crystal; symmetry; system; theory; third- to second-order force ratio F3/F2 in percent at classical thermal displacements; four-phonon scattering as a percentage of all scattering of heat-carrying phonons; percent of lattice heat conduction due to interband phonon tunneling
ordered Mg0.75Zn0.25O; #47; 300 K; DFT (r2SCAN); 13; 9; 3
calcium peroxide; #71; 300 K; DFT (r2SCAN); 23; 20; 2
Sr3AgSbO6; #167; 300 K; DFT (r2SCAN); 16; 13; 18
FeVF6; #148; 300 K; r2SCAN+U; 19; 10; 6
SrHfO3; R-3; at 600 K; DFT (r2SCAN); 20; 8; 11
nickel phosphorus trisulfide; #12; 300 K; r2SCAN+rVV10; 15; 5; 2